Formula & Space group & System & Theory & Result \\
\hline
TiGa$_{3}$(101) (I4/mmm)/PbTe(100) (Fm$\bar{3}$m) interface & - & - & r2SCAN+rVV10 & shortest nearest-neighbour distance across the interface 2.63 Å \\
NaCuZrSe$_{3}$ & No. 63 & constrained to the NaCuZrS$_{3}$ lattice & r2SCAN & average nearest-neighbor distance 2.505 Å; mean first-shell distance at the Se site 2.381 Å \\
Hf$_{6}$C$_{5}$N & No. 12 & - & r2SCAN & D(E$_{F}$) with spin-orbit interaction 0.14 per eV per atom; cohesive energy including spin-orbit coupling 7.85 eV atom⁻¹ \\
Hf$_{5}$Nb$_{2}$C$_{6}$O$_{2}$ & No. 166 & - & r2SCAN & shear elastic modulus 117 GPa; tensile modulus 273 GPa \\